Computed values

With TASK, we obtain for the (100) surface of SrMoO4 (Cmcm) (7.6 Å film) a surface electron affinity of 2.49 eV.

Calculations on ordered PbS0.5Se0.5(010) (Fmmm, no. 69) (15.0 Å thick) with GGA-PBEsol yield a surface electron affinity of 3.76 eV.

Calculations on CsOH·3H2O(001) (P21/c, no. 14) (terminated by H over H, from the bulk band edges) with HSE06 yield a surface electron affinity of -0.09 eV.

With HLE16, we obtain for Cd3ZnS3Se(010) (Cm, no. 8) (6.1 Å thick) a surface electron affinity of 4.31 eV.

With HSE06, we obtain for marcasite FeTe2(100) (terminated by half a plane of Fe over Te, from the bulk band edges) a surface electron affinity of 3.43 eV.

Calculations on SrAgSF(101) (P4/nmm, no. 129) (terminated by S over AgF, from the bulk band edges) with HSE06 yield a surface electron affinity of 3.49 eV.

With PBEsol+D3, we obtain for CdZn2SeTe2(100) (I-4m2, no. 119) (4.3 Å thick) a surface electron affinity of 3.24 eV.

With r²SCAN, we obtain for the (11-1) surface of Cs3PuO4(OH)2·3H2O (C2/c) (ending in H over 2 Cs, from the bulk band edges) a surface electron affinity of 2.38 eV.